| Crystal | Symmetry | Case | Method | Remark | Result |
|---|---|---|---|---|---|
| Al1 Ca3 In1 | Cmcm | - | r²SCAN | - | DOS at the Fermi level 0.46 per eV per atom |
| Sc2(CN2)3 (scandium carbodiimide) | R-3c | (01-12) face | r2SCAN+rVV10 | - | surface energy γ 0.66 J/m^2 |
| La2Pd3Sb | P63/mmc | - | r²SCAN | - | shear modulus μ 20.6 GPa; elastic modulus (E) 57.3 GPa; lateral contraction ratio ν 0.39; D_calc 8.23 g/cm^3; K 82.5 GPa; universal elastic anisotropy index 1.9 |
| C12H12F6N4Si | P-1 | - | r2SCAN+rVV10 | - | Si-site Vzz 1.50 ×10²¹ V/m²; Si quadrupolar asymmetry parameter ηQ 0.10 |
| Bi2 O5 Sn1 | Pnma | - | r²SCAN | has imaginary modes | high-frequency dielectric constant ε∞ 5.38; refr. index 2.32; optical birefringence 0.249; reflectance in the transparent region below the gap 0.158; αe 17.3 Å³ per formula unit; highest polar longitudinal optical phonon frequency 762 cm^-1 |
| V3Ge0.25As0.75 | Pm-3n | random substitutional alloy | r²SCAN | - | mean atomic volume 13.1 Å³ per atom |
| LuAlSi | Cmcm | - | optB86b-vdW | - | mean atomic volume 18.4 Å³ per atom |
| Al3 Co2 Ir1 | P4/mmm | - | HSE06 | - | net magnetic moment μ 0.17 Bohr magnetons per atom |
| Pd1 Rb2 S2 | Immm | -0.5% uniaxial strain along [100] | r2SCAN+SOC | - | mean atomic volume 26.4 Å³ per atom |
| NaTlO2(10-14) (R-3m) with a LaP(100) (Fm-3m) overlayer | - | - | r2SCAN+rVV10 | - | work of separation W_sep 0.883 J/m^2; d_min (film–substrate) 2.39 angstrom; interface dipole barrier 0.435 eV |
| Al1 Cr4 Mn1 S8 | F-43m | at 600 K | r²SCAN | - | frequency at 50% cumulative lattice thermal conductivity 55 cm^-1; frequency at 90% cumulative lattice thermal conductivity 164 cm^-1 |
| Ir1 Pt1 Zr2 | Amm2 | - | r²SCAN | - | unscreened plasma frequency 4.49 eV; root-mean-square Fermi velocity 4.43 ×10⁵ m/s; λ × ρ0 11.7 ×10⁻¹⁶ Ω m²; smallest principal plasma frequency 3.78 eV; maximum Drude plasma frequency 4.90 eV; ρ × λ (best axis) 9.87 ×10⁻¹⁶ Ω m² |
| Ge2 P1 Ru3 Sc3 | P-62m | - | r²SCAN | - | CIELAB lightness L* 74; CIELAB a* 0.00; CIELAB b* 1; C* 1 |
| SrPdSn | C2/m | - | r²SCAN | - | Sr-site Vzz -3.32 ×10²¹ V/m²; Sr quadrupolar asymmetry parameter ηQ 0.07; Sr quadrupolar coupling magnitude 24.5 MHz; highest pure quadrupole resonance frequency of strontium 4.08 MHz; Pd-site Vzz 13.2 ×10²¹ V/m²; Pd quadrupolar asymmetry parameter ηQ 0.50 |
| Au1 Y1 Zn3 | P21/m | - | r²SCAN | - | ρλ along the worst axis 19.2 ×10⁻¹⁶ Ω m² |
| Ca2BN2 | I4/mmm | - | r²SCAN | - | CIELAB lightness L* 64; CIELAB a* -23; CIELAB b* 27; C* 35 |
| SrCa2 | P-3m1 | - | r²SCAN | - | unscreened plasma frequency 3.47 eV; root-mean-square Fermi velocity 4.71 ×10⁵ m/s; λ × ρ0 21.0 ×10⁻¹⁶ Ω m²; smallest principal plasma frequency 3.38 eV; maximum Drude plasma frequency 3.51 eV; ρ × λ (best axis) 19.6 ×10⁻¹⁶ Ω m² |
| Fe6Ga | R-3m | - | r2SCAN+SOC | - | spin magnetization μ₀M 2.12 T |
| Co1 Ir2 Ru1 | I4/mmm | - | r²SCAN | - | PDOS(EF) of cobalt 3d orbitals per eV per atom of Co 1.22; PDOS(EF) of ruthenium 4d orbitals per eV per atom of Ru 1.30; PDOS(EF) of iridium 5d orbitals per eV per atom of Ir 0.80 |
| Cu1 H3 Mg1 O3 | P212121 | - | r2SCAN+U+rVV10 | - | E_f -1.48 eV atom⁻¹ |
| Na2ZnS2 | P21/c | - | r2SCAN+SOC | - | SOC-induced valence-band spin splitting 0.00 meV; k-linear spin-splitting coefficient of the valence band 0.00 eV Å; spin splitting ΔCB 0.00 meV; spin-splitting parameter α of the conduction band 0.00 eV Å |
| Bi1 Ga1 Pt2 Ti2(101) slab | I-42d | Pt termination above TiBi, from the bulk band edges | r²SCAN | - | E_vac − E_CBM 3.63 eV |
| Li1 O12 Ta12 | Im-3m | - | r²SCAN | - | E_f -2.07 eV atom⁻¹ |
| Ga1 In1 Pd2 Ti2 | P-6m2 | - | PET-OMAD-S (machine-learned potential) | - | elastic stiffness constant C44 27.45 GPa; Hill-averaged Poisson ratio 0.351; longitudinal wave speed cL in a polycrystal 4.831 km/s; isotropic aggregate VS 2.317 km/s; ΘD (elastic) 308.8 K |